Compound; Symmetry; Case; Theory; ΔV/V0 [%]
Te; No. 148; under 0.5 GPa; HSE06 hybrid DFT; -6.679
TeO₃; No. 167; under 2 GPa; r2SCAN meta-GGA; -1.790
RbGeO; No. 139; under 3 GPa; r2SCAN meta-GGA; -11.43
AlB₄N₅; No. 160; under 5 GPa; r2SCAN meta-GGA; -1.469